DFT results

r²SCAN gives Li2CuF6 in Pnnm a nearest neighbours (Cu–F) of 1.75 Å and a nearest neighbours (Li–F) of 1.92 Å.
r2SCAN+rVV10 gives KS₂F₉ in P1̄, No. 2 a nearest neighbours (S–F) of 1.57 Å and a nearest neighbours (K–F) of 2.62 Å.